cubic Si3As4 (No. 215), free carriers (electrons)
functional: HSE06+SOC
Seebeck coefficient at 600 K (doping 1e+18 per cm³): -546 μV/K
Seebeck coefficient at 600 K (doping 1e+19 per cm³): -350 μV/K
Seebeck coefficient at 600 K (doping 1e+20 per cm³): -170 μV/K
Seebeck coefficient at 600 K (doping 1e+21 per cm³): -52 μV/K

Rb4Mg3H10 (Cmce), Cu on Mg's site, site 8f at 0 0.12 0.84
functional: r2SCAN with HSE06 band edges
remark: further charges may be stable
unpaired electrons (charge +3): 0.00
unpaired electrons (charge +1): 0.00
unpaired electrons (charge 0): 1
unpaired electrons (charge -1): 0.00